{"formula": "NH4At", "sg": "Imm2", "xc": "N12", "transverse wave speed cT in a polycrystalline solid [km s⁻¹]": 0.884, "Debye characteristic temperature from elastic data [K]": 111.5}
{"formula": "Ag3Ge5P6", "sg": "I-43m", "xc": "r2SCAN meta-GGA", "remark": "without LO-TO splitting", "highest-frequency Γ mode without LO–TO splitting [cm-1]": 387}
{"formula": "non-crystalline La–Hf–O (21.8 at.% La, 15.2 at.% Hf and 63 at.% O)", "xc": "r²SCAN+rVV10", "remark": "a learned potential made the glass; this method failed its lab check; its conductivities tend to be low", "kAF (T = 300 K) [W m⁻¹ K⁻¹]": 0.748, "thermal diffusivity at 300 K [mm²/s]": 0.335}
{"formula": "MgZnTe2", "sg": "R3m", "case": "T/K = 300", "xc": "r²SCAN+rVV10", "median heat-carrier MFP [nm]": 81, "median heat-carrier speed [km s⁻¹]": 1.9, "median heat-carrier lifetime [ps]": 52}
{"formula": "BaCu(PO4)F", "sg": "P2_12_12_1", "case": "T/K = 300", "xc": "r2SCAN meta-GGA", "lattice thermal conductivity along the a axis [W m⁻¹ K⁻¹]": 1.4, "lattice thermal conductivity along the b axis [W m⁻¹ K⁻¹]": 1.9, "κ_lat (c axis) [W m⁻¹ K⁻¹]": 1.9}
{"formula": "NiRhVS4", "sg": "Imma", "xc": "r2SCAN meta-GGA", "Drude plasma frequency [eV]": 1.95, "r.m.s. Fermi speed [×10⁵ m/s]": 2.10, "product of resistivity and mean free path [×10⁻¹⁶ Ω m²]": 29.4, "minimum plasma frequency [eV]": 1.72, "maximum Drude plasma frequency [eV]": 2.15, "resistivity–mean free path product along the best axis [×10⁻¹⁶ Ω m²]": 25.4}
{"formula": "C3H3O2N4I", "sg": "P-1", "xc": "r²SCAN+rVV10", "closest C–H contact distance [Å]": 1.09, "closest O–N contact distance [Å]": 1.22, "first-neighbor distance r(N–N) [Å]": 1.30, "closest C–N contact distance [Å]": 1.35, "closest C–I contact distance [Å]": 2.06}
{"formula": "Ca4Mn3SbO12", "sg": "P-1", "xc": "HSE06 hybrid DFT", "theoretical bandgap Eg for a single spin orientation [eV]": 3.75}
{"formula": "rhombohedral tetraaluminium tricarbide", "xc": "r2SCAN meta-GGA", "C33 [GPa]": 394.1, "C44 [GPa]": 114.6, "isotropic Poisson ratio (VRH)": 0.210, "longitudinal wave velocity of the polycrystalline aggregate [km s⁻¹]": 10.64, "transverse wave speed cT in a polycrystalline solid [km s⁻¹]": 6.449, "Debye characteristic temperature from elastic data [K]": 942.0}
{"formula": "Ti2VAlC", "sg": "P4/mmm", "xc": "r2SCAN meta-GGA", "absorption cross section per particle volume (C_abs/V) for a small sphere immersed in water, 400 to 700 nm [μm²/μm³]": 12, "absorption cross section per particle volume (C_abs/V) for a small sphere immersed in water, 700 to 1350 nm [μm²/μm³]": 4.2}
{"formula": "V2WRu3", "sg": "P4/mmm", "xc": "r2SCAN meta-GGA", "total magnetic moment per atom [μ_B/atom]": 0.0}
{"formula": "non-crystalline SiN:H (50 at.% Si, 17 at.% N and 33 at.% H, density 1.855 g/cm³)", "xc": "r²SCAN+rVV10", "remark": "a learned potential made the glass", "Young's modulus [GPa]": 59.753, "mean bond distance [Å]": 2.103, "ΔEf [eV atom⁻¹]": -0.181, "pressure (p) [GPa]": -0.897}
{"formula": "AgCuCdSnSeS3", "sg": "P1", "case": "+3% biaxial strain in the (010) plane, other dimensions held", "xc": "DFT-LDA", "ΔE vs. the undeformed cell [meV/atom]": 19.13, "avg. in-plane stress (+ = tension) [GPa]": 4.291}
{"formula": "Cu4SnP10", "sg": "R3m", "xc": "r2SCAN meta-GGA", "electron Fröhlich coupling constant": 0.112, "e⁻ polaron binding energy [meV]": 1.4, "conduction-band polaron mass [mₑ]": 0.21, "hole Fröhlich coupling constant": 0.157, "binding energy of the hole polaron [meV]": 2.0, "hole-polaron mass m_pol [mₑ]": 0.42}
{"formula": "BaCa2Ru2O7", "sg": "Cmc2_1", "xc": "r²SCAN+rVV10", "bulk modulus K [GPa]": 167}
{"formula": "LiEuO2", "sg": "Pnma", "xc": "DFT (PBEsol)", "lattice parameter a [Å]": 11.29, "lattice parameter b [Å]": 3.431, "length of lattice vector c [Å]": 5.307, "density [g/cm^3]": 6.166, "mean nearest-neighbour distance [Å]": 1.989, "minimum atomic pair distance r_min [Å]": 1.893}